Simulation summary

Crystal & Space group & System & Functional & Remark & Result \\
\hline
NiCuAl4 & C2/m & - & r2SCAN & - & density of states within about 0.2 eV of the Fermi level 0.398 states/eV per atom \\
Sc$_4$RhCo$_2$Zn & R-3m, rhombohedral & - & HSE06 & doubtful: a missing or small moment may come from starting with too little spin, or none & density of states within about 0.2 eV of the Fermi level 0.300 states/eV per atom \\
SrMg$_4$(101) surface & I4/m, tetragonal & 12.8 Å thick & HSE06 & - & density of states within about 0.2 eV of the Fermi level 0.446 states/eV per atom \\
tetragonal CsO$_2$ & - & ε$_{biax}$ = +2.4% in the (001) plane, all other strains zero & PBEsol & doubtful: the average over energy may be far from the value at the Fermi level itself, and can even change the other way & density of states within about 0.2 eV of the Fermi level 2.228 states/eV per atom \\
FeCo$_4$Pt & F-43m, cubic & with the lattice vectors of NbCo$_4$Pt & r2SCAN & - & density of states within about 0.2 eV of the Fermi level 0.821 states/eV per atom; spin polarisation near the Fermi level -65.91 %; shear modulus (Hill average) 60.73 GPa; Young's modulus (Hill average) 162.3 GPa; elastic constant C11 238.5 GPa; elastic constant C12 129.1 GPa \\
LaCu2F6 & C2/m & (110) surface, 14.7 Å film & r2SCAN & - & density of states within about 0.2 eV of the Fermi level 0.407 states/eV per atom; spin polarisation near the Fermi level -100 %; largest spin moment on one atom 0.464 μB \\
TiPtGe$_2$(010) surface & Pmc2$_1$, orthorhombic & 6.4 Å thick & r2SCAN & - & density of states within about 0.2 eV of the Fermi level 0.545 states/eV per atom \\
Pd$_2$Cu$_3$ & C2/m, monoclinic & - & SG4 & - & density of states within about 0.2 eV of the Fermi level 0.339 states/eV per atom \\
Sn$_3$Se$_4$Te$_2$ & Cm, monoclinic & at a pressure of 4.5 GPa & LDA & - & density of states within about 0.2 eV of the Fermi level 0.404 states/eV per atom \\
SbBSe & R-3m & +4.5% biaxial strain in the (0001) plane & r2SCAN & - & density of states within about 0.2 eV of the Fermi level 0.149 states/eV per atom \\
Sn2GeSi & C2 & - & rev-vdW-DF2 & - & density of states within about 0.2 eV of the Fermi level 0.027 states/eV per atom \\
WP$_2$ & Cmc2$_1$, orthorhombic & ε$_{biax}$ = +2% in the (100) plane & LDA & - & density of states within about 0.2 eV of the Fermi level 0.179 states/eV per atom \\